At the RPBE level, ordered Mg0.5Cd0.25Zn0.25Se (P4mm) shows a cell volume (8 atoms) of 178.6 Å³.
According to MACE-MPA-0 (machine-learned potential), In3 O6 Sn2 Ti1 (C2/c) has a unit cell volume (Z = 4) of 760.6 Å³.
At the r2SCAN+rVV10 level, Cu4OI2 (P-1) shows a conventional cell volume of 294.1 Å³ and a number of formula units Z of 2.
According to r2SCAN, Ca1 O4 Sr3 (Cmmm) has a unit cell volume of 261.3 Å³ and a number of formula units Z of 2.